Simulation summary

- Li5Ni3N3 [P-62m]: r²SCAN+rVV10 total spin moment 0.00 μB per formula unit
- LuCo2Si2 [I4/mmm]: r2SCAN meta-GGA total spin moment 0.00 μB per formula unit
- RuCoCu2 [P4/mmm]: HSE06 hybrid DFT (remark: another spin order may be lower) total spin moment 3.34 μB per formula unit
- Ni3MnFe2O8 [R3m]: r2SCAN meta-GGA total spin moment 3.00 μB per formula unit
- LiAgGa2Te4 [I-42m]: r²SCAN+rVV10 total spin moment 0.00 μB per formula unit
- MgNi3PdAg4 [Imm2]: DFT (PBEsol) total spin moment 0.41 μB per formula unit
- SnGeTe3 [P21/c]: r2SCAN meta-GGA total spin moment 0.00 μB per formula unit
- NiBi2 [Pnma]: r²SCAN+rVV10 total spin moment 0.00 μB per formula unit
- Pt2CrAl [I4/mmm]: r2SCAN meta-GGA total spin moment 0.00 μB per formula unit
- PtRh2O5 [C2/c]: HSE06 hybrid DFT total spin moment 0.00 μB per formula unit
- Ba2GeSe [C2/m]: r2SCAN meta-GGA total spin moment 0.00 μB per formula unit
- CrSCl [Pmmn]: LDA+U total spin moment 3.0 μB per formula unit
- PtReS3Se [P3m1]: PBE+D3(BJ) total spin moment 0.18 μB per formula unit
- Rb2PtCl4F2 [I4/mmm]: r²SCAN+rVV10 total spin moment 0.00 μB per formula unit
- NaCrP2S6 [C2/c]: r²SCAN+rVV10 total spin moment 0.00 μB per formula unit
- zinc hydroxide fluoride [Pnma]: r2SCAN meta-GGA total spin moment 0.00 μB per formula unit
- CoRhPt [I4mm]: r2SCAN meta-GGA total spin moment 3.5 μB per formula unit
- Fe4GaS8 [F-43m]: r²SCAN+rVV10 total spin moment 7.00 μB per formula unit
- LiPd2Be13B2 [Amm2]: r2SCAN meta-GGA total spin moment 0.00 μB per formula unit
- Co2TeSeBr2 [Pmm2]: r²SCAN+rVV10 total spin moment 0.00 μB per formula unit
- PdCuGe24Si32P6 [P1]: r2SCAN meta-GGA (remark: the magnetic order is undecided) total spin moment 0.86 μB per formula unit
- Li2MgCdP2 [P-4m2]: r²SCAN+rVV10 total spin moment 0.00 μB per formula unit
- TlTe2 [Cmcm]: r²SCAN+rVV10 total spin moment 0.00 μB per formula unit
- BiVO4 [P3121]: r2SCAN meta-GGA total spin moment 0.00 μB per formula unit